DFT results

At the DFT (r2SCAN) level, Fe₂Sc₂Ge₂C (C2/m) shows a unit cell volume (14 atoms) of 206.6 Å³.
At the DFT (r2SCAN) level, ZnNiCa (P6₃/mmc) shows a unit cell volume of 117.2 Å³, a number of atoms in the cell of 6 and a volume per atom of 19.54 Å³.
At the DFT (r2SCAN) level, V₃Ti (P4/mmm) shows a volume of the conventional unit cell (Z = 1) of 56.48 Å³.
At the DFT (r2SCAN) level, Mg4Ag5Au (C2/m) shows a cell volume V (Z = 2) of 354.4 Å³.
According to DFT (PBEsol), HfTiSO (P3m1) has a unit-cell volume (4 atoms) of 51.92 Å³ and a volume per atom of 12.98 Å³.
At the hybrid DFT (HSE06) level, Nb6Cu3Ag (Amm2) shows a unit-cell volume (Z = 2) of 324.0 Å³.
At the PBE+D3(BJ) level, VBiS₄ (P6̄m2) shows a unit cell volume of 120.6 Å³ and a number of formula units Z of 1.
According to DFT (PBE), AlRu₂Nb (P4/mmm) has a unit cell volume of 59.15 Å³ and a number of atoms in the cell of 4.
According to DFT (r2SCAN), NpO₅S (C2/c) has a conventional cell volume of 447.7 Å³, a number of formula units Z of 4 and a volume per atom of 15.99 Å³.
At the PET-OMat-S (machine-learned potential) level, Pt3AuPd2Cu6 (I4mm) shows a conventional cell volume of 333.7 Å³ and a number of formula units Z of 2.
At the DFT (PBEsol) level, Pt₂Ag₇ (I4/mmm) shows a volume of the unit cell (18 atoms) of 290.7 Å³.
At the DFT (PBEsol) level, Pt₃Lu₂Mg₂ (R3̄m) shows a unit cell volume (hexagonal axes, Z = 3) of 411.4 Å³ and a volume per atom of 19.59 Å³.